Calculations on tetragonal Y5CuTe4 (space group I4/m) with r²SCAN+rVV10 yield a volume of the unit cell (20 atoms) of 560.6 Å³.

With rVV10, we obtain for Bi2I4O13 (space group P212121) a volume of the unit cell of 1221 Å³, a number of atoms in the cell of 76 and a volume per atom of 16.06 Å³.

Calculations on orthorhombic MnNb7S16 (space group Pmma) with r²SCAN+rVV10 yield a volume of the unit cell of 924.5 Å³ and a number of atoms in the cell of 48.

Calculations on tetragonal ZrTi2CdIn2 (space group I4/mmm) with LDA yield a volume of the unit cell of 447.7 Å³ and a number of formula units Z of 4.

With r²SCAN, we obtain for orthorhombic MgCdHg3Te5 (space group Imm2) a volume of the unit cell of 702.4 Å³ and a number of formula units Z of 2.

Calculations on rhombohedral Zn7S6Se (space group R3m) with SevenNet-l3i5 (machine-learned potential) yield a volume of the unit cell (hexagonal axes, Z = 3) of 870.1 Å³.

Calculations on orthorhombic NbNiPt (space group Pma2) with SOGGA yield a volume of the unit cell of 170.8 Å³ and a number of atoms in the cell of 12.

Calculations on tetragonal V7Rh (space group I4/mmm) with PBEsol yield a volume of the unit cell (16 atoms) of 206.3 Å³ and a volume per atom of 12.90 Å³.

Calculations on tetragonal CeCu2Si2 (space group I4/mmm) with vdW-DF2 yield a volume of the unit cell of 181.0 Å³, a number of atoms in the cell of 10 and a volume per atom of 18.10 Å³.

With PET-OMat-S+D3(BJ) (machine-learned potential), we obtain for trigonal GaAl2AsSb2 (space group P3m1) a volume of the unit cell of 322.0 Å³, a number of formula units Z of 2 and a volume per atom of 26.84 Å³.

With vdW-DF2, we obtain for tetragonal Bi2VSbO8 (space group I-4) a volume of the unit cell (Z = 2) of 355.1 Å³.

With r²SCANh, we obtain for MnAlSi62 (space group R3m) a volume of the unit cell (hexagonal axes) of 3884 Å³, a number of atoms in the cell of 192 and a volume per atom of 20.23 Å³.

Calculations on orthorhombic SrSnSe2 (space group Pmn21) with r²SCAN+rVV10 yield a volume of the unit cell (8 atoms) of 233.2 Å³.

Calculations on α-InCl (space group P213) with HSEsol yield a volume of the unit cell of 1795 Å³, a number of formula units Z of 32 and a volume per atom of 28.05 Å³.

Calculations on monoclinic Mg2ZnCdTe4 (space group Pm) with OFR2 yield a volume of the unit cell of 255.1 Å³ and a number of atoms in the cell of 8.

Calculations on monoclinic CrPt5 (space group Pm) with PET-OMat-S (machine-learned potential) yield a volume of the unit cell of 91.65 Å³ and a number of atoms in the cell of 6.

With r²SCAN+rVV10, we obtain for monoclinic Na4SeS5 (space group Cm) a volume of the unit cell of 420.8 Å³, a number of atoms in the cell of 20 and a volume per atom of 21.04 Å³.

Calculations on orthorhombic Ba2Se3 (space group Cmc21) with PBEsol yield a volume of the unit cell (20 atoms) of 628.7 Å³.

With LDA, we obtain for tetragonal LaOI (space group P4/nmm) a volume of the unit cell (Z = 2) of 147.3 Å³ and a volume per atom of 24.55 Å³.

Calculations on KInSe2 (space group I-42d) with r²SCAN yield a volume of the unit cell of 523.9 Å³ and a number of atoms in the cell of 16.

With r²SCAN, we obtain for hexagonal Ti3TaO2 (space group P-6m2) a volume of the unit cell (Z = 1) of 74.04 Å³.

With SevenNet-0 (machine-learned potential), we obtain for monoclinic Ga3Al2P5 (space group Cm) a volume of the unit cell of 417.5 Å³ and a number of atoms in the cell of 20.

Calculations on Pd3Pt3GeSb2 (space group P-62m) with LDA yield a volume of the unit cell of 147.0 Å³ and a number of atoms in the cell of 9.

Calculations on orthorhombic TmRhAl (space group Pnma) with r²SCAN yield a volume of the unit cell (Z = 4) of 220.4 Å³.